Computed values

HP1-SiS2 in P21/c was studied in rev-vdW-DF2, where its unit cell volume (12 atoms) equals 271.7 Å³ and its volume per atom equals 22.64 Å³. Within PBE, LuNbO4 in P-4m2, tetragonal is found to have a conventional cell volume of 69.14 Å³ and a number of formula units Z of 1. Ca3HoSb3 in Cc was studied in r2SCAN+rVV10, where its cell volume equals 816.2 Å³ and its number of atoms in the cell equals 28. PbGe2Se3 in Cmcm was studied in PBEsol, where its unit cell volume (24 atoms) equals 574.9 Å³. Within HSE06, MnTcO3 in R3c, rhombohedral is found to have a volume of the unit cell (hexagonal axes) of 328.5 Å³ and a number of atoms in the cell of 30. Within r2SCAN, Pt3Ag2 in R-3m is found to have a unit cell volume (hexagonal axes, 15 atoms) of 237.8 Å³. Cs2RbAgF6 in Fm-3m was studied in SevenNet-0 (machine-learned potential), where its volume of the unit cell equals 887.9 Å³, its number of formula units Z equals 4 and its volume per atom equals 22.20 Å³. Within r2SCAN+rVV10, KIO2Cl2 in Cmcm, orthorhombic is found to have a conventional cell volume of 603.4 Å³, a number of atoms in the cell of 24 and a volume per atom of 25.14 Å³. Within PBE, AlGa3NAs3 in Cm, monoclinic is found to have a cell volume of 318.3 Å³ and a number of atoms in the cell of 16. Within HSE06, AlV3O9 in C2/c, monoclinic is found to have a unit cell volume (52 atoms) of 762.8 Å³. Ga5PAs4 in I-4m2, tetragonal was studied in r2SCAN, where its volume of the conventional unit cell equals 444.5 Å³ and its number of formula units Z equals 2. Within r2SCAN+U, MgNi2O4 in P4_122, tetragonal is found to have a volume of the conventional unit cell (28 atoms) of 277.8 Å³. MgRu2O6 in P4_2/mnm, tetragonal was studied in r2SCAN, where its cell volume (18 atoms) equals 191.2 Å³ and its volume per atom equals 10.62 Å³. MgGaAlSe3Te in P1, triclinic was studied in SCAN+rVV10 (remark: doubtful: the cell isn't fully relaxed), where its cell volume V (7 atoms) equals 187.5 Å³. Within r2SCAN+rVV10, RbAc2CuS4 in Cmcm, orthorhombic is found to have a unit-cell volume (Z = 4) of 903.0 Å³. Within r2SCAN+rVV10, CsLi4Cl5 in Cmc2_1, orthorhombic is found to have a unit cell volume of 924.0 Å³, a number of formula units Z of 4 and a volume per atom of 23.10 Å³. Within PBEsol+D3(BJ), InAl2PAs2 in I-4m2 is found to have a unit-cell volume of 276.1 Å³ and a number of atoms in the cell of 12. Within HSE06, AuCu3-type YSn3 is found to have a unit cell volume (4 atoms) of 103.3 Å³. Within PBEsol, ordered Cs0.5K0.5GeF3 in Pm, monoclinic is found to have a unit cell volume (10 atoms) of 201.6 Å³. Zr3Re3Si2B in P-62m, hexagonal was studied in r2SCAN, where its conventional cell volume (Z = 1) equals 137.1 Å³. RbAgC2 in P4/mmm, tetragonal was studied in LDA, where its unit cell volume equals 97.94 Å³, its number of atoms in the cell equals 4 and its volume per atom equals 24.49 Å³. Within HSE06, Sr4CuAuSb2 in P4/mmm, tetragonal is found to have a cell volume V (Z = 1) of 245.4 Å³. KBiSTe in R3m was studied in LDA, where its volume of the conventional unit cell (hexagonal axes, 12 atoms) equals 361.3 Å³. LaYSc2Pt4 in P4/mmm, tetragonal was studied in PET-MAD-S 1.6 (machine-learned potential), where its cell volume equals 161.0 Å³ and its number of atoms in the cell equals 8.